{"formula": "VWTaRu", "sg": "F-43m", "xc": "DFT (PBEsol)", "cell volume [Å³]": 237.6, "number of formula units Z": 4}
{"formula": "CsScS2", "sg": "R-3m", "xc": "DFT (r2SCAN)", "unit cell volume (hexagonal axes, Z = 3) [Å³]": 312.4}
{"formula": "Ta2AuAl3", "sg": "P63/mmc", "xc": "DFT (r2SCAN)", "unit-cell volume [Å³]": 189.1, "number of formula units Z": 2, "volume per atom [Å³]": 15.76}
{"formula": "Ga4PAs2Sb", "sg": "I-42m", "xc": "PBE+D3(BJ)", "unit cell volume [Å³]": 379.8, "number of formula units Z": 2}
{"formula": "MoMn3Al2C2", "sg": "P3m1", "xc": "DFT (r2SCAN)", "conventional cell volume (Z = 1) [Å³]": 94.32}
{"formula": "geikielite (MgTiO3)", "xc": "PET-OMAD-S (machine-learned potential)", "unit cell volume (hexagonal axes) [Å³]": 305.8, "number of formula units Z": 6}
{"formula": "Ir2CuAl", "sg": "P3m1", "xc": "DFT (PBEsol)", "volume of the unit cell [Å³]": 53.90, "number of atoms in the cell": 4, "volume per atom [Å³]": 13.47}
{"formula": "CsNa5S3", "sg": "P4/nmm", "xc": "DFT (r2SCAN)", "unit cell volume [Å³]": 456.8, "number of atoms in the cell": 18, "volume per atom [Å³]": 25.38}
{"formula": "KHgC4", "sg": "P6/mmm", "xc": "DFT (r2SCAN)", "unit cell volume (Z = 2) [Å³]": 217.0}
{"formula": "grossular (Ca3Al2Si3O12)", "xc": "DFT (PBEsol)", "unit cell volume [Å³]": 1659, "number of atoms in the cell": 160}
{"formula": "LaHBrI", "sg": "P63mc", "xc": "vdW-DF3-opt1", "cell volume V [Å³]": 215.5, "number of formula units Z": 2}
{"formula": "SrZn2F6", "sg": "C2/m", "xc": "DFT (r2SCAN)", "unit cell volume [Å³]": 263.4, "number of formula units Z": 2}
{"formula": "FeCo2InN", "sg": "P4/mmm", "xc": "DFT (r2SCAN)", "volume of the unit cell (5 atoms) [Å³]": 57.10}
{"formula": "Pr4Ni2GaGe4", "sg": "C2/m", "xc": "DFT (PBE)", "unit-cell volume (22 atoms) [Å³]": 477.2, "volume per atom [Å³]": 21.69}
{"formula": "FePd3", "sg": "P63/mmc", "xc": "DFT (r2SCAN)", "volume of the unit cell [Å³]": 115.1, "number of atoms in the cell": 8, "volume per atom [Å³]": 14.39}
{"formula": "CaYRh4Sn2", "sg": "P-6m2", "xc": "DFT (r2SCAN)", "unit-cell volume (Z = 1) [Å³]": 157.7}